DFT results

formula & space group & case & theory & remark & result & expt. \\
\hline
Cr2VS4 & Pbam & - & r²SCAN & - & abs(C$_Q$) for V 2.71 MHz; highest-frequency V NQR line 0.559 MHz & - \\
calcium manganese iron fluoride (CaMnFeF$_6$) & P4$_2$nm, tetragonal & - & r2SCAN+U & - & average phonon frequency of the Ca atoms 238 cm^-1; average phonon frequency of the Mn atoms 199 cm^-1; average phonon frequency of the Fe atoms 211 cm^-1; average phonon frequency of the F atoms 260 cm^-1 & - \\
HP-bismuth oxide & - & -0.8% (0001) biaxial strain & r2SCAN0+SOC & - & calculated minimum vertical band gap 3.694 eV; ΔE vs. the undeformed cell 0.769 meV atom⁻¹; half-trace of the in-plane stress tensor (compression negative) -0.948 GPa & unstrained Bi2O3 (β, tetragonal, P-421c): band gap = 2.58 eV \\
VCoRhGe & I-4m2 & - & r2SCAN + spin-orbit coupling & - & spin-only magnetisation 0.23 T & - \\
lanthanum platinum copper germanide (La$_2$PtCuGe$_4$) & Amm2, orthorhombic & - & r²SCAN & - & interband contribution to ε$_2$ at 3 eV 14; interband contribution to ε$_2$ at 5 eV 8.1 & - \\
copper tantalum sulfide (CuTaS$_3$) & Pnma, orthorhombic & - & r2SCAN + spin-orbit coupling & The undoped crystal's own electrons and holes change the coefficient by 10 μV/K or more up to 10¹⁹ per cm³ at 600 K and up to 10²⁰ at 900 K, and the second set's often at heavier doping and lower temperature too. Those values, of which some even have their sign reversed, hang on the gap, and on giving electrons and holes the same relaxation time. r2SCAN usually makes a gap too narrow & undoped Seebeck coefficient at 300 K -71 uV/K; undoped Seebeck coefficient at 600 K -29 uV/K & - \\
C13H15N3O2 & P-1 & - & r2SCAN+rVV10 & - & mean atomic volume 8.6 Å^3/atom & - \\
strontium aluminum arsenide (Sr$_3$AlAs$_3$) & Cmce, orthorhombic & C substitutional on As ($\mathrm{C_{As}}$), 8f site at (0, 0.21, 0.4) & r2SCAN+rVV10 with HSE06 band edges & - & acceptor level (0/-1) above E$_v$ 0.44 eV; acceptor level (0/-1) below E$_c$ 1.14 eV & - \\
a-SiO$_2$/Sc$_3$Ru interface & - & - & r2SCAN with HSE06 band edges & a learned potential made the glass; doubtful & p-type Schottky barrier height 5.863 eV & - \\
SrGaSi & Pmmm & - & r²SCAN & - & ρλ product along the least favorable axis 37.8 ×10⁻¹⁶ Ω m² & - \\
lithium magnesium zinc oxide (Li$_2$Mg$_7$Zn$_3$O$_{11}$) & P4/mmm, tetragonal & - & r²SCAN & - & formation energy from the elements -2.43 eV atom⁻¹ & - \\
rock-salt cadmium oxide & - & biaxially strained by +2% in the (110) plane, cell otherwise fixed & r²SCAN & - & average nearest-neighbor distance 2.377 Å; shortest O–neighbor distance in the first coordination shell 2.377 Å; longest center-to-vertex distance in the O coordination polyhedron 2.400 Å & - \\
Ag$_5$GeO$_4$ & P2$_1$/c, monoclinic & - & r2SCAN shifted to the HSE06 gap & - & refractive index n at 20° from [100] (λ = 589 nm) 2.92; b-axis refractive index at 589 nm 3.14; n(589 nm) at 54° from c 3.38 & - \\
intermetallic CaIrSn$_2$ & Cmcm, orthorhombic & - & r²SCAN & - & ħω_p 4.0 eV; root-mean-square Fermi velocity 0.63 ×10⁶ m/s; total DOS at the Fermi level (both spins) 0.34 per eV per atom; electron-phonon coupling parameter λ$_{ep}$ 0.31; transport electron-phonon coupling constant 0.30; median phonon energy weighted by α_tr²F(ω)/ω 13 meV & - \\
intermetallic Sc$_4$ZrIn$_2$ & P$\bar{1}$, triclinic & - & r²SCAN & - & formation energy from the elements -0.31 eV atom⁻¹ & - \\
francium niobium vanadium oxide (FrNbV$_2$O$_8$) & P$\bar{3}$m1, trigonal & - & r2SCAN+U & - & ω$_{max}$ 1029 cm^-1; average phonon frequency 363 cm^-1; Debye temperature from the first moment of the phonon density of states 696 K; max. phononic bandgap width 195 cm^-1; zero-point energy correction 67.5 meV atom⁻¹; c$_v$ at 298 K 0.415 J g⁻¹ K⁻¹ & - \\
intermetallic Ag$_2$AuGa & Pnma, orthorhombic & - & r²SCAN & - & ratio of absorption cross-section to particle volume for a small sphere suspended in water at wavelengths of 400 to 700 nm 17 μm²/μm³; ratio of absorption cross-section to particle volume for a small sphere suspended in water at wavelengths of 700 to 1350 nm 2.7 μm²/μm³ & - \\
La2RuRh3Si4 & P-4m2 & Rh and Ru on each other's sites, charge: 0 & r²SCAN & - & antisite pair formation energy (nearby sites) -0.18 eV & - \\
C12H24Br2CaN6O7 & C2 & - & HSE06 & - & electronic contribution to the dielectric constant 2.53; refractive index n 1.59; refractive index anisotropy (Δn) 0.107; electronic zero-frequency reflectivity R(0) 0.052; α$_e$ 41.5 Å³ per formula unit & - \\
Yb$_2$OS$_2$ & P2$_1$/c, monoclinic & - & HSE06 & - & magnitude of the largest Yb magnetic moment within atomic spheres 0.98 Bohr magnetons & - \\
intermetallic Ti$_2$V$_2$Co & I4/mmm, tetragonal & - & r²SCAN & - & Ti 3d PDOS at E$_F$ (states/eV/Ti atom) 0.95; V 3d PDOS at E$_F$ (states/eV/V atom) 1.26; Co 3d PDOS at E$_F$ (states/eV/Co atom) 0.28 & - \\
La2InSbO7 & Imma & - & r²SCAN & - & static ε$_r$ 17.2 & - \\
francium cesium platinum hydride (Fr$_3$CsPt$_2$H$_4$) & Amm2, orthorhombic & +3% (100) biaxial strain & PBEsol & without LO-TO splitting & ω$_{max}$(Γ) 1948 cm^-1 & - \\
intermetallic Ca$_6$Au$_5$Sn & Immm, orthorhombic & - & r²SCAN & - & Re ε$_r$ at 633 nm wavelength -10; imaginary part of the dielectric constant at a wavelength of 633 nm 5.6 & - \\